formula  symmetry  case  theory  remark  result
HfO₂ covered by crystalline HfNb, interfacial oxygen 2 nm⁻²  -  -  r2SCAN with HSE06 band edges  a learned potential made the glass; doubtful  p-type barrier height 4.266 eV
Pd₇Sb₃  C2/m  121Sb nuclear gamma resonance (NGR) spectrum  r²SCAN  -  site-averaged isomer shift δIS (rel. to InSb) 0.97 mm/s
Cl₅RbZn₂  C2  -  WC  -  me* 0.43 mₑ
AsCu₃O₆  Cmc2₁  -  r2SCAN and HSE06  -  position of the strongest infrared absorption band 467 1/cm; maximum IR mode intensity 561 km/mol; total intensity of the IR-active modes 4930 km/mol; ωLO,max 904 1/cm
Dy3InN  Pm-3m  (110) surface, ending in 2 Dy over DyInN  r²SCAN  -  work function 2.8 eV
Sr6IrCu  C2/m  -  r2SCAN+rVV10  -  Re εr at 633 nm wavelength -5.8; dielectric loss factor ε″ at 633 nm wavelength 9.0
CaMg₆Zr  P4/mmm  -  r²SCAN  -  unsigned quadrupole coupling constant (QCC) of Zr 7.25 MHz; max. NQR freq. (Zr) 2.17 MHz
C6H12Cl2GeSe2  Cmc21  (110) surface, ending in Cl over Cl, Ge, H, CH2, 2 H, H, C, CSe and H, from the bulk band edges  r2SCAN+rVV10  -  VBM depth below vacuum 5.8 eV
Rb2BeMnS4  Fddd  -  r2SCAN+rVV10  -  net magnetic moment μ 0.0 μ_B/atom
Mg₀.₉₃₈V₀.₀₆₂S  Fm3̄m  random substitutional alloy  r²SCAN  -  mean abs. μ_spin in V spheres 2.44 Bohr magnetons
CdCl₄Co  C2/m  -  r2SCAN+U+rVV10  -  effective electron mass in the b direction 20 mₑ
alpha-quartz O₂Si  P3₂21  vacancy on the silicon sublattice complexed with a vacancy on the oxygen sublattice (V_Si–V_O)  HSE  -  binding energy (V_O⁰ + V_Si⁰ → (V_O–V_Si)⁰, isolated defects minus complex) 4.97 eV; binding energy (V_O⁰ + V_Si⁻ → (V_O–V_Si)⁻, isolated defects minus complex) 5.50 eV
MgO₂₀P₄V₄  P1̄  -  r2SCAN+U  -  net magnetic moment μ 0.1 μ_B/atom
AtO₆RhSr  P312  -  r2SCAN shifted to the HSE06 gap  -  absorption threshold for vertical transitions at α = 10 μm⁻¹ 1.66 eV; theoretical maximum power conversion efficiency of a 0.5 μm thick solar cell from direct absorption 23.8 %
Nb₃Si₂(111) [P4/mbm] deposited on LaN(100) [Fm3̄m]  -  -  r2SCAN+rVV10 with HSE06 band edges  this method failed a lab check: a barrier's change between two metals on one substrate  n-type barrier height -0.593 eV; p-type barrier height 1.24 eV
FHfKS₂  P2₁/m  vacancy on the sulfur sublattice (V_S), 2e site, x = 0.66, y = 0.25, z = 0.37, in the growth limit that most favours the defect  r2SCAN with HSE06 band edges  further charges may be stable  formation energy (EF = Eg/2) 0.10 eV
ErRbTe₃Zn  Cmcm  T/K = 300  r2SCAN+rVV10  -  lattice thermal conductivity along the a axis 2.0 W/m-K; κ_lat (b axis) 0.43 W/m-K; lattice part of the thermal conductivity along c 1.1 W/m-K
AuZn(110) [Pm3̄m] on top of AlP(110) [F4̄3m]  -  -  r2SCAN+rVV10  this method failed a lab check: work of separation  W_sep 1.52 J m-2
Ba₂HgS₅  Pnma  -  GGA-PBE  -  calculated band gap 1.6 eV
InScTe₃Zn  Cmcm  -  r2SCAN+rVV10  -  shear modulus G 14.6 GPa; E-modulus 37.8 GPa; Poisson ratio 0.29; density ρ 5.86 g cm⁻³; bulk modulus of elasticity 29.2 GPa; universal anisotropic index 5.6
Na₂O₇Ti₃  P2₁/m  -  LAK  -  cell length a 8.588 Å; lattice parameter b 3.792 Å; lattice parameter c 9.210 Å; crystallographic angle β 102.07 degrees
Ba₂Bi₄In  I4/mmm  -  r2SCAN+rVV10  -  Re εr at 633 nm wavelength -9.7; dielectric loss factor ε″ at 633 nm wavelength 12
G-phase Co₁₆Ge₇Zr₆  -  -  r²SCAN  -  mean phonon frequency ⟨ω⟩ for Zr atoms 161 1/cm; mean phonon frequency ⟨ω⟩ for Co atoms 217 1/cm; mean phonon frequency ⟨ω⟩ for Ge atoms 202 1/cm
P63/mmc AuSn(10-11) on F-43m ZnTe(100)  -  -  r2SCAN+rVV10 with HSE06 band edges  this method failed a lab check: a barrier's change between two metals on one substrate  n-type barrier height 1.47 eV; p-type barrier height 0.567 eV